{"formula": "Hf4CoSi", "sg": "I422", "xc": "r2SCAN", "V/N [Å3/atom]": 18.3}
{"formula": "CdSc2O4", "sg": "P-42m", "xc": "optB88-vdW", "electron band mass [m₀]": 0.48}
{"formula": "C20H20Br4I2N4", "sg": "P-1", "xc": "HSE06", "computed bandgap [eV]": 3.15}
{"formula": "Hf3ZrAs4", "sg": "P3m1", "xc": "r2SCAN", "EFG tensor eigenvalue V_zz for Zr [×10²¹ V/m²]": -3.01, "asymmetry parameter η of the Zr EFG tensor": 0.00, "modulus of the zirconium nuclear quadrupole coupling e²Qq/h [MHz]": 12.8, "highest Zr NQR frequency [MHz]": 3.84}
{"formula": "ZnBr2", "sg": "I41/acd", "case": "Zn vacancy", "xc": "r²SCAN+rVV10 with HSE06 band edges", "(0/+1) CTL above the VBM [eV]": 0.83, "(0/+1) CTL below the CBM [eV]": 3.68, "(-1/0) CTL above the VBM [eV]": 1.45, "(-1/0) CTL below the CBM [eV]": 3.07, "(-2/-1) CTL above the VBM [eV]": 1.86, "(-2/-1) CTL below the CBM [eV]": 2.65}
{"formula": "VRh2Ir", "sg": "Amm2", "xc": "r2SCAN", "real part of the dielectric constant at a wavelength of 633 nm": 6.5, "Im(ε) at 633 nm": 64}
{"formula": "Rb2CrTiS4", "sg": "Fddd", "xc": "r²SCAN+rVV10 shifted to the HSE06 gap", "refractive index n (λ → ∞)": 2.14, "optical permittivity ε_opt": 4.58, "optical constant n at 589 nm": 2.21, "optical birefringence (λ → ∞)": 0.358, "Δn at 589 nm": 0.470, "optical absorption edge at 1 μm⁻¹ (direct transitions only) [eV]": 1.74}
{"formula": "Cu2CdGeSe2S2", "sg": "C2", "xc": "HSE06 with spin–orbit coupling", "σ/τ (undoped, 600 K) [×10¹⁸ per Ω m s]": 4e-05, "σ/τ (undoped, 900 K) [×10¹⁸ per Ω m s]": 0.0037}